| crystal | symmetry | case | method | result |
|---|---|---|---|---|
| BaCr2S4 | Pmmn | at 600 K | r²SCAN | median v_g of heat-carrying phonons along the direction of lowest κ 2.1 km/s; median phonon lifetime (heat-carrying modes, minimum-κ direction) 9.4 ps |
| SrWN3 | C2/m | at 300 K | r²SCAN | median group velocity v_g of the heat carriers in the direction of maximum thermal conductivity 2.2 km/s; median τ of heat-carrying phonons along the κ_max direction 12 ps |
| BiGaSe5Sr2 | Cmc2_1 | at a temperature of 600 K | r2SCAN+rVV10 | median v_g of heat-carrying phonons along the direction of lowest κ 1.3 km/s; median phonon lifetime (heat-carrying modes, minimum-κ direction) 8.6 ps |
| AgAuSe | P2_1 | at a temperature of 300 K | r2SCAN+rVV10 | median v_g of heat-carrying phonons along the direction of lowest κ 0.79 km/s; median phonon lifetime (heat-carrying modes, minimum-κ direction) 13 ps |
| Gd2O2Te | I4/mmm | at a temperature of 300 K | r²SCAN | median group velocity v_g of the heat carriers in the direction of maximum thermal conductivity 1.9 km/s; median τ of heat-carrying phonons along the κ_max direction 3.0 ps |
| ordered Hf0.75Zr0.25S2 | R-3m | at a temperature of 300 K | r2SCAN+rVV10 | median group velocity v_g of the heat carriers in the direction of maximum thermal conductivity 2.6 km/s; median τ of heat-carrying phonons along the κ_max direction 39 ps |
| Nd3UO6Cl3 | P63/m | at 600 K | r²SCAN | median group velocity v_g of the heat carriers in the direction of maximum thermal conductivity 2.0 km/s; median τ of heat-carrying phonons along the κ_max direction 1.4 ps |
| CuHPO4 | R-3 | at 300 K | r²SCAN | κ-weighted median phonon speed 2.9 km/s; median τ of heat-carrying phonons 11 ps |